Calculated properties

Formula & Symmetry & Functional & Result \\
\hline
Nb$_{4}$W$_{2}$C$_{3}$ & #12 & PBE & unit cell volume (Z = 2) 244.8 Å³ \\
SnSi6C & Pm & GFN1-xTB (tight binding) & conventional cell volume (Z = 1) 156.0 Å³ \\
V$_{8}$Mo & #139 & PET-MAD-S 1.6 (machine-learned potential) & unit cell volume (Z = 2) 247.5 Å³ \\
NaMnAsO4 & Pnma & r2SCAN+U & cell volume 357.6 Å³; number of formula units Z 4 \\